{"compound": "SbP3O9", "space_group": "Cc", "method": "r2SCAN", "computed band gap [eV]": 5.17}
{"compound": "Mg3Pd12Ga", "space_group": "P4/mmm", "system": "neutral N at an interstitial site, 32-atom cell", "method": "PBEsol", "density of states within about 0.4 eV of the Fermi level [states/eV per atom]": 0.745}
{"compound": "Ti4CuGaC2", "space_group": "P-6m2", "method": "PBEsol", "volume [Å³ per atom]": 13.0}
{"compound": "MgTiIrIn", "space_group": "P4mm", "method": "r2SCAN", "field gradient Vzz (Mg) [×10²¹ V/m²]": 0.62, "field gradient's asymmetry (Mg)": 0.00, "quadrupole coupling size (Mg) [MHz]": 2.99, "highest NQR line (Mg) [MHz]": 0.896, "field gradient Vzz (Ti) [×10²¹ V/m²]": 2.93, "field gradient's asymmetry (Ti)": 0.00}